DFT results

According to r2SCAN meta-GGA, Y4Ir2Ga [R-3m] has a shortest Y–Ir bond length of 2.91 Å and a shortest Y–Ga bond length of 3.02 Å.

According to r²SCAN+rVV10, K2AgSbBr6 [P21/c] has a shortest Ag–Br bond length of 2.79 Å, a shortest Sb–Br bond length of 2.80 Å and a shortest K–Br bond length of 3.26 Å.

At the r²SCAN+rVV10 level, RbNaB2Br8 [R-3] shows a shortest B–Br bond length of 2.01 Å, a shortest Na–Br bond length of 2.98 Å and a shortest Rb–Br bond length of 3.62 Å.

At the r²SCAN+rVV10 level, Rb4Sc3UTe8 [R-3m] shows a shortest Sc–Te bond length of 2.98 Å, a shortest U–Te bond length of 3.13 Å and a shortest Rb–Te bond length of 3.51 Å.

At the r2SCAN meta-GGA level, ScHf2NbN4 [P2/m] shows a shortest Hf–N bond length of 2.21 Å, a shortest Sc–N bond length of 2.24 Å and a shortest Nb–N bond length of 2.27 Å.

According to r2SCAN meta-GGA, Zr2Si2TeS [P4mm] has a shortest Si–Si distance of 2.54 Å, a shortest Zr–S bond length of 2.68 Å, a shortest Zr–Si bond length of 2.79 Å and a shortest Zr–Te bond length of 2.92 Å.

At the r2SCAN meta-GGA level, Ba2NiPt3Sb4 [P-4m2] shows a shortest Ni–Sb bond length of 2.69 Å, a shortest Pt–Sb bond length of 2.69 Å and a shortest Ba–Ni bond length of 3.50 Å.

According to r2SCAN meta-GGA, SrYZn2 [P4/mmm] has a shortest Y–Zn bond length of 3.04 Å and a shortest Sr–Zn bond length of 3.41 Å.

According to r2SCAN meta-GGA, Tl2Zn3RuF12 [R-3m] has a shortest Ru–F bond length of 1.92 Å, a shortest Zn–F bond length of 1.97 Å and a shortest Tl–F bond length of 2.83 Å.

According to r2SCAN meta-GGA, LaCu2Sn2 [P21/m] has a shortest Cu–Sn bond length of 2.56 Å and a shortest La–Cu bond length of 3.25 Å.

According to r2SCAN meta-GGA, Y7Ga3N2 [Cmmm] has a shortest Y–N bond length of 2.31 Å and a shortest Y–Ga bond length of 3.09 Å.

According to r²SCAN+U, BiVSbO6 [C2/c] has a shortest V–O bond length of 1.89 Å, a shortest Sb–O bond length of 1.96 Å and a shortest Bi–O bond length of 2.36 Å.